Simulation summary

formula & symmetry & method & remark & result \\
\hline
CeMnSi & No. 129 & r²SCAN & - & states at the Fermi level per eV per atom of its element (Ce 5d) 0.24; states at the Fermi level per eV per atom of its element (Ce 4f) 0.47; states at the Fermi level per eV per atom of its element (Mn 3d) 0.20; states at the Fermi level per eV per atom of its element (Si 3p) 0.064 \\
IrO2 (110) on a MgO (100) substrate & - & r²SCAN+rVV10 & this method failed a lab check: work of separation & work of separation 1.02 J/m² \\